Computed values

ZnAl₂Te₄ (zinc aluminum telluride) [No. 82], self-trapped hole (STH); r²SCAN+rVV10 (remark: no self-trapped carrier was found); polaron binding energy 0.00 eV
wurtzite InSb [P63mc], self-trapped hole; r²SCAN+rVV10 (remark: no self-trapped carrier was found); polaron binding energy 0.00 eV
NaCuTiS₃ (sodium copper titanium sulfide) [No. 62], self-localized electron; r²SCAN (remark: no self-trapped carrier was found); polaron binding energy 0.00 eV
CoP₂ (cobalt phosphide) [No. 14], self-localized electron; r²SCAN (remark: no self-trapped carrier was found); polaron binding energy 0.00 eV
Ba₃Sc(CO₃)F₇ [No. 63], self-localized electron; r²SCAN; polaron binding energy 1.53 eV; energy level below the conduction band minimum 3.27 eV; lattice distortion energy 1.74 eV
Bi3(TeO6)(BO3) [P63], self-trapped hole; r²SCAN; polaron binding energy 0.33 eV; level position above the VBM 1.10 eV; lattice distortion energy 0.77 eV; hopping barrier 0.09 eV
C₁₃H₂₀N₂O [No. 2], self-localized electron; r²SCAN+rVV10; polaron binding energy 0.85 eV; energy level below the conduction band minimum 3.07 eV; lattice distortion energy 2.22 eV; hopping barrier 0.58 eV
MgCd₃S₄ (magnesium cadmium sulfide) [No. 215], self-localized electron; r²SCAN+rVV10 (remark: no self-trapped carrier was found); polaron binding energy 0.00 eV
CdAl₄As₄Se [No. 160], self-localized electron; r²SCAN (remark: no self-trapped carrier was found); polaron binding energy 0.00 eV
double perovskite Ba₂InTaO₆, self-trapped hole (STH); r²SCAN; polaron binding energy 0.40 eV; level position above the VBM 1.43 eV; lattice distortion energy 1.03 eV; hopping barrier 0.14 eV